Computed values

formula & symmetry & case & measured & functional & result \\
\hline
thortveitite-type indium disilicate & - & indium vacancy (V(In)) & - & r2SCAN with HSE06 band edges & number of singly occupied orbitals in the -2 charge state 1; number of singly occupied orbitals in the -3 charge state 0.00 \\
CaCl2 & P42/mnm & electrons & - & r2SCAN + SOC & Seebeck coefficient S at T = 900 K and doping concentration 1e+18 cm⁻³ -695 μV K⁻¹; Seebeck coefficient S at T = 900 K and doping concentration 1e+19 cm⁻³ -498 μV K⁻¹; Seebeck coefficient S at T = 900 K and doping concentration 1e+20 cm⁻³ -309 μV K⁻¹; Seebeck coefficient S at T = 900 K and doping concentration 1e+21 cm⁻³ -171 μV K⁻¹ \\
Mg8AuAl2 & Immm & - & - & r²SCAN & elastic stiffness C44 25.1 GPa; elastic stiffness C55 13.5 GPa; elastic stiffness C66 40.5 GPa \\
Ti4In2CO & P-3m1 & carbon-site boron (B(C)), 1 in 4 & - & r²SCAN & cell parameter a 3.154 angstrom; c 13.86 angstrom; mean dopant-site bond length (CN = 6) 2.173 angstrom; lattice volume change on a per-atom basis 1.601 % \\
ordered Mg0.5Zn0.5Se0.25Te0.75 & P-4m2 & - & - & MACE-MPA-0 (machine-learned potential) & Voigt–Reuss–Hill shear modulus 16.67 GPa; E_VRH 44.18 GPa; c11 69.11 GPa; c12 20.34 GPa; c13 35.67 GPa; c33 58.51 GPa \\
Al4HfTiO10 & Amm2 & - & - & r2SCAN+D3(BJ)-ATM & volume 10.5 Å^3/atom \\
Cd2ZnSe3 & Cmc21 & (110) surface, 8.2 Å film & - & PBEsol & surface energy 0.31 J/m² \\
Sc3RhGa3 & C2/m & - & - & r²SCAN & DOS(EF) 0.45 per eV per atom \\
CaAgBi & P63/mmc & - & - & HSE06 + SOC & intrinsic electron or hole concentration at 300 K 1.3e+20 cm⁻³; intrinsic electron or hole concentration at 600 K 1.4e+20 cm⁻³; intrinsic electron or hole concentration at 900 K 1.7e+20 cm⁻³ \\
LiTlMoF6 & C2 & - & - & r2SCAN+U & effective hole mass 11° away from the [10−1] direction 2.8 m₀; hole effective mass along the b axis 16 m₀; effective hole mass 17° away from the [101] direction 23 m₀ \\
La5Ta2O12 & C2/m & - & - & r²SCAN & rms atomic displacement of lanthanum per Cartesian direction at 0 K 0.032 angstrom; rms atomic displacement of tantalum per Cartesian direction at 0 K 0.028 angstrom; rms atomic displacement of oxygen per Cartesian direction at 0 K 0.057 angstrom \\
TiP2S6 & P42/m & - & - & HSE06 & calculated Eg^dir 2.00 eV; bandgap calculated with spin–orbit coupling (SOC) 1.85 eV \\
Sr2ZnS3 & Pnma & - & - & r²SCAN & calculated Eg^dir 2.80 eV \\
YCuAu4 & R3m & - & - & PBEsol & softest optical mode frequency at q = 0 (negative if unstable) 34.19 1/cm; ρab (phonon-limited, 300 K) 52.89 μΩ cm; c-axis resistivity due to electron-phonon scattering at 300 K 44.74 μΩ cm; electron-phonon coupling constant λ 0.501; electron mean free path at 300 K 4.532 nm \\
ZnGe(SO4)3 & R3c & - & - & r²SCAN & ε(0) 6.9 \\
ScMnCoB2 & I-4m2 & - & - & r²SCAN & elastic stiffness C11 270 GPa; elastic stiffness C12 217 GPa; elastic stiffness C13 95.6 GPa; elastic stiffness C33 303 GPa; elastic stiffness C44 149 GPa; elastic stiffness C66 187 GPa \\
leiteite zinc metaarsenite & - & arsenic vacancy (V(As)), site 4e at 0.01 0.73 0.09, in the growth that favours it most & - & r2SCAN+rVV10 with HSE06 band edges & defect formation energy E^f for a mid-gap Fermi level 2.34 eV \\
Pm-3m TlCl(110) on F-43m ZnTe(110) & - & - & - & r2SCAN+rVV10 & interface separation energy 0.29 J/m²; minimum distance across the interface d_min 2.34 angstrom; interface dipole (ID) -0.40 eV \\
Hg2Os2O7 & Fd-3m & - & - & r²SCAN & mercury 5d occupation number per atom 9.9; mercury 5d band centre (filled states only, Fermi level at zero) -6.00 eV; osmium 5d occupation number per atom 5.3; osmium 5d band centre (filled states only, Fermi level at zero) -4.60 eV; oxygen 2p occupation number per atom 4.9; oxygen 2p band centre (filled states only, Fermi level at zero) -4.52 eV \\
Cs2V4O9 & I-42d & - & - & r2SCAN+U & bulk modulus 43 GPa \\
Cu2MgSiTe4 & I-42m & - & - & r²SCAN & elastic shear modulus 23 GPa; modulus of elasticity 60 GPa \\
LN (LiNbO3) & C2/c & - & LiNbO3 (trigonal 3m, R3c): density = 4.64 g/cm³ (single crystal) & r²SCAN & E_hull 54 meV/atom; cohesive energy Ec 6.05 eV/atom; D_calc 4.09 g/cm³ \\
Mg2Ga3CrS8 & R-3m & - & - & r²SCAN & bulk modulus 84 GPa \\
pyrite-type SnN2 & - & at 600 K & - & r²SCAN & lattice thermal conductivity κL 25 W/m·K; lattice thermal conductivity κ_pure of isotopically pure material 26 W/m·K; phonon thermal conductivity for a grain size of 100 nm 12 W/m·K; lattice contribution to the thermal diffusivity 7.3 mm²/s; constant-volume volumetric heat capacity ρc_v 3.37 MJ/(m³ K); specific-heat-weighted anharmonic phonon linewidth in percent of frequency 1.5 \\
Fr2NaGaCl6 & Fm-3m & - & - & PET-MAD-S 1.6 (machine-learned potential) & νH 0.259; longitudinal wave velocity of the polycrystalline aggregate 3.195 km s⁻¹; polycrystalline transverse sound velocity 1.823 km s⁻¹; elastic Debye temperature θD 198.2 K \\
LiAg2NpS4 & P2/m & neptunium-237 Mössbauer spectra & - & r²SCAN & δ(Np) relative to NpAl2 -13 mm/s \\
ordered NbAs0.5P0.5 & R3m & on the lattice of Hf2AsP & - & PBEsol & calculated energy band gap 0.00 eV \\
Cu2ZrTe2Se & C2/m & electrons & - & HSE06 + SOC & Seebeck coefficient S at T = 300 K and doping concentration 1e+18 cm⁻³ -510 μV K⁻¹; Seebeck coefficient S at T = 300 K and doping concentration 1e+19 cm⁻³ -313 μV K⁻¹; Seebeck coefficient S at T = 300 K and doping concentration 1e+20 cm⁻³ -132 μV K⁻¹ \\
LaCeO2I2 & P4mm & - & - & r2SCAN+rVV10 & spontaneous magnetization 0.075 T \\
Sr2CuO3 & Immm & O 1s core level, reference: IrO2, in space group 136 & - & r²SCAN & binding energy EB (E_VBM = 0) 528.46 eV; core-electron binding energy shift (ΔCEBE) -1.54 eV; initial-state core-level shift -2.50 eV; final-state part of the XPS binding energy shift 0.96 eV \\
InAlBAs3 & P3m1 & P3m1 order with 33% unlike pairs & - & r²SCAN & near-Fermi-level density of states (DOS, window half-width ≈ 0.4 eV) 0.047 states/eV per atom \\
SrPdSn & C2/m & - & - & r²SCAN & Pd NQCC (absolute value) 211 MHz; highest ν_NQR(Pd) 60.6 MHz; electric field gradient Vzz at Sn 15.7 ×10²¹ V/m²; electric field gradient asymmetry η at the tin nucleus 0.96 \\